cubic LaAlO3 in Pm-3m
functional: PBEsol
unit cell volume: 53.76 Å³
number of atoms in the cell: 5

Si2CGe in No. 156
functional: PBEsol
unit cell volume: 59.89 Å³
number of atoms in the cell: 4

La2Pt3AuSnSi3 in No. 1
functional: PET-OMat-S (machine-learned potential)
unit cell volume (10 atoms): 204.6 Å³
volume per atom: 20.46 Å³

SnGe3 in No. 160
functional: PBEsol
unit cell volume (hexagonal axes): 309.2 Å³
number of formula units Z: 3